compound, space group, system, method, remark, midgap formation energy [eV]
Mg6Se5S, C2/m, "Li replacing Mg, site 8j at 0.24 0.34 0.75, in the growth that favours it most", r2SCAN with HSE06 band edges, further charges may be stable, -0.29
BaTa2O6, P-31m, "N replacing O, in the growth that favours it most", r2SCAN with HSE06 band edges, further charges may be stable, 1.50
monoclinic Cu2GeS3, Cc, "Ge antisite on the Cu site, site 4a at 0.0 0.25 0.5, in the growth that favours it most", r2SCAN with HSE06 band edges, further charges may be stable, 1.76
ZnBe3Se4, P-43m, "Se vacancy, in the growth that favours it most", r2SCAN with HSE06 band edges, further charges may be stable, 2.55
LaRhO3, Pnma, "interstitial La, in the growth that favours it most", r2SCAN with HSE06 band edges, further charges may be stable, 8.03
MgZnSe2, Pmn21, "Pr replacing Zn, in the growth that favours it most", r2SCAN+rVV10 with HSE06 band edges, -, 1.39
LaMg3Bi3, R-3, "La antisite on the Mg site, in the growth that favours it most", r2SCAN+rVV10 with HSE06 band edges, -, 1.84
BiCdS2Br, C2/m, "F replacing S, site 4i at 0.36 0 0.95, in the growth that favours it most", r2SCAN with HSE06 band edges, -, 0.29
chalcopyrite CuAlS2, I-42d, "Cu vacancy, in the growth that favours it most", r2SCAN with HSE06 band edges, -, -0.64
Mg2CdO3, P-3m1, "In replacing Cd, in the growth that favours it most", r2SCAN with HSE06 band edges, -, -0.54
rutile SnO2, -, "Ti replacing Sn, in the growth that favours it most", r2SCAN with HSE06 band edges, -, 0.36
CaMgSi, Pnma, "Si self-interstitial, in the growth that favours it most", r2SCAN with HSE06 band edges, further charges may be stable, 2.38
AgCuS, Pnma, "Cu on Ag's site, in the growth that favours it most", r2SCAN with HSE06 band edges, -, 0.23
CaGa2As2, P63/mmc, "P on As's site, in the growth that favours it most", r2SCAN with HSE06 band edges, -, 0.04
K3Na2SnP3, Cmce, "C replacing P, site 8f at 0 0.2 0.41, in the growth that favours it most", r2SCAN+rVV10 with HSE06 band edges, -, 3.03
Na2UO2(P2O7), Pna21, "N replacing O, site 4a at 0.04 0.53 0.78, in the growth that favours it most", r2SCAN with HSE06 band edges, -, 3.17
beta-SiB3, -, "Ga replacing Si, site 8h at 0 0.15 0.0, in the growth that favours it most", r2SCAN with HSE06 band edges, further charges may be stable, 0.82
ScPSe3S, P-1, "H interstitial defect, in the growth that favours it most", r2SCAN+rVV10 with HSE06 band edges, -, 1.26
ZnBe3Te4, P-43m, "Be monovacancy, in the growth that favours it most", r2SCAN with HSE06 band edges, -, 0.15
MgMoTeO6, P21212, "Mg antisite on the Te site, in the growth that favours it most", r2SCAN+rVV10 with HSE06 band edges, further charges may be stable, 3.19
MgZnSeS, R3m, "Al replacing Zn, in the growth that favours it most", r2SCAN with HSE06 band edges, -, -0.40
HfAs8O18, C2/c, "O monovacancy, site 8f at 0.05 0.46 0.15, in the growth that favours it most", r2SCAN with HSE06 band edges, "further charges may be stable; From another starting structure this defect rearranged the whole cell, so a lower form exists, its energies are upper limits, and its levels may be wrong", 0.77
CaBiO(CO3)F, Pcca, "O monovacancy, site 4d at 0.25 0 0.0, in the growth that favours it most", r2SCAN with HSE06 band edges, "further charges may be stable; The perfect crystal gains by a distortion that a defect or a carrier set off in another calculation, so it is probably unstable at 0 K, and these numbers are for the undistorted form", -0.14
La2ZnPdO6, P21/c, "N replacing O, site 4e at 0.26 0.71 0.04, in equilibrium with the phases into which the crystal would decompose", r2SCAN with HSE06 band edges, -, 4.49